r2SCAN meta-GGA predicts that ZrPd2 [I4/mmm] has a cell volume of 103.1 Å³, a number of formula units Z of 2 and a volume per atom of 17.18 Å³.